Calculated properties

formula & symmetry & case & functional & remark & result \\
\hline
cuprite Cu2O & - & substitutional N on the O site complexed with substitutional Cl on the O site (N_O–Cl_O) & DFT (r2SCAN) & Cl_O–N_O can rearrange into a lower defect & binding energy (positive if they attract) (Cl_O(+1) + N_O(-1) → Cl_O–N_O(0)) 1.06 eV \\
C & Fd-3m & substitutional N complexed with substitutional Ge (N_C–Ge_C) & DFT (r2SCAN) & - & binding energy (positive if they attract) (Ge_C(0) + N_C(+1) → Ge_C–N_C(+1)) 1.15 eV; binding energy (positive if they attract) (Ge_C(0) + N_C(0) → Ge_C–N_C(0)) 1.01 eV; binding energy (positive if they attract) (Ge_C(0) + N_C(-1) → Ge_C–N_C(-1)) 1.22 eV \\
HfZrO4 & Pc & vacant Zr site complexed with substitutional F on the O site (Va_Zr–F_O), ordered alloy structure & DFT (r2SCAN) & F_O–v_Zr(+1) can rearrange into a lower defect; the host may rearrange around F_O–v_Zr(+1); F_O–v_Zr can rearrange into a lower defect; v_Zr(0) can rearrange into a lower defect; the host may rearrange around v_Zr(0); v_Zr can rearrange into a lower defect & binding energy (positive if they attract) (F_O(+1) + v_Zr(0) → F_O–v_Zr(+1)) 0.55 eV \\
quartz (SiO2) & P3221 & K interstitial complexed with substitutional Zr on the Si site (K_i–Zr_Si) & hybrid DFT (HSE06) & - & binding energy (positive if they attract) (Zr_Si(0) + K_i(+1) → Zr_Si–K_i(+1)) 0.21 eV \\
zinc-blende SiGe & - & substitutional Sn on the Ge site complexed with substitutional B on the Ge site (Sn_Ge–B_Ge), ordered alloy structure & hybrid DFT (HSE06) & B_Ge–Sn_Ge(-1) can rearrange into a lower defect; Sn_Ge(0) can rearrange into a lower defect & binding energy (positive if they attract) (Fermi level at the valence band's top) 0.06 eV; binding energy (positive if they attract) (Fermi level at mid-gap) 0.06 eV; binding energy (positive if they attract) (Fermi level at the conduction band's bottom) 0.06 eV; binding energy (positive if they attract) (between neutral defects) 0.06 eV \\
ZnO & - & vacant Zn site complexed with a vacant Zn site (Va_Zn–Va_Zn) & DFT (r2SCAN) & the host may rearrange around v_Zn–v_Zn(0) & binding energy (positive if they attract) (v_Zn(0) + v_Zn(0) → v_Zn–v_Zn(0)) 0.14 eV \\
AlN & - & interstitial N complexed with substitutional O on the N site (N_i–O_N) & hybrid DFT (HSE06) & O_N–N_i(-2) has rearranged away from the named sites & binding energy (positive if they attract) (Fermi level at the conduction band's bottom) 3.71 eV \\
corundum (Al2O3) & - & substitutional Cl on the O site complexed with substitutional C on the Al site (Cl_O–C_Al) & PBE0 & C_Al–Cl_O(-2) can rearrange into a lower defect; C_Al–Cl_O(-2) has rearranged away from the named sites; C_Al–Cl_O can rearrange into a lower defect; the host may rearrange around C_Al(-3) & binding energy (positive if they attract) (C_Al(-3) + Cl_O(+1) → C_Al–Cl_O(-2)) 3.30 eV \\
monoclinic HfO2 & P21/c & Li interstitial complexed with substitutional Ba on the Hf site (Li_i–Ba_Hf) & hybrid DFT (HSE06) & some electrons of Li_i(-1) may be the host's own & binding energy (positive if they attract) (Fermi level at the conduction band's bottom) 0.18 eV \\
GaN & - & substitutional C on the N site complexed with substitutional As on the N site (C_N–As_N) & hybrid DFT (HSE06) & - & binding energy (positive if they attract) (As_N(+1) + C_N(+1) + h⁺ → As_N–C_N(+3)) 1.38 eV; binding energy (positive if they attract) (As_N(+1) + C_N(+1) → As_N–C_N(+2)) 1.28 eV; binding energy (positive if they attract) (As_N(+1) + C_N(0) → As_N–C_N(+1)) 1.29 eV; binding energy (positive if they attract) (As_N(0) + C_N(0) → As_N–C_N(0)) 0.66 eV; binding energy (positive if they attract) (As_N(0) + C_N(-1) → As_N–C_N(-1)) 0.00 eV \\
cubic Sc2O3 & Ia-3 & substitutional Si on the Sc site complexed with substitutional Si on the Sc site (Si_Sc–Si_Sc) & hybrid DFT (HSE06) & some electrons of Si_Sc–Si_Sc(-4) may be the host's own & binding energy (positive if they attract) (Fermi level at the conduction band's bottom) 1.19 eV \\
bixbyite In2O3 & Ia-3 & H interstitial complexed with substitutional Ti on the In site (H_i–Ti_In) & hybrid DFT (HSE06) & - & binding energy (positive if they attract) (Fermi level at the host's own trapped hole's level) -0.24 eV; binding energy (positive if they attract) (Fermi level at mid-gap) -0.24 eV; binding energy (positive if they attract) (Fermi level at the conduction band's bottom) -0.24 eV; binding energy (positive if they attract) (between neutral defects) -0.24 eV \\